triclinic C12H24Cl2CuMn2N4O8 (No. 2) was studied in r²SCAN+rVV10, where its average self-force constant of N equals 776 N/m, its average self-force constant of H equals 238 N/m, its average self-force constant of Cu equals 225 N/m, its average self-force constant of Mn equals 155 N/m, its average self-force constant of C equals 837 N/m and its average self-force constant of O equals 411 N/m.
Within r²SCAN, orthorhombic K2 Pt1 S2 (No. 71) is found to have an average self-force constant of K of 34 N/m, an average self-force constant of Pt of 221 N/m and an average self-force constant of S of 131 N/m.
Within r²SCAN, ZrCu2Zn (Fm-3m) is found to have an average self-force constant of Zr of 180 N/m, an average self-force constant of Cu of 81 N/m and an average self-force constant of Zn of 86 N/m.
orthorhombic Ba1 Ge2 O5 (No. 64) was studied in r²SCAN, where its average self-force constant of Ba equals 119 N/m, its average self-force constant of Ge equals 472 N/m and its average self-force constant of O equals 242 N/m.